Within PBEsol, cubic MoMn [Fd-3m] is found to have a net magnetization of 0.0 μB per atom.

Within r2SCAN+U, LiNi3O4 [I41] is found to have a net magnetization of 0.1 μB per atom.

Within r2SCAN, Li2AgRuCl8 [P2/m] is found to have a net magnetization of 0.0 μB per atom.

monoclinic KCoFe(PO4)2 [P21/c] was studied in r2SCAN+U, where its net magnetization equals 0.2 μB per atom.

tetragonal VCrRh [P4/nmm] was studied in r2SCAN, where its net magnetization equals 0.0 μB per atom.

trigonal Ni2Pt [P-3m1] was studied in optB86b-vdW, where its net magnetization equals 0.5 μB per atom.

Within r2SCAN, monoclinic Ag2CoCr2S6 [C2/m] is found to have a net magnetization of 0.5 μB per atom.